When Ca3Ta4N8 (R-3m) is calculated with r2SCAN meta-GGA, the volume of the conventional unit cell (hexagonal axes, 45 atoms) is 568.8 Å³.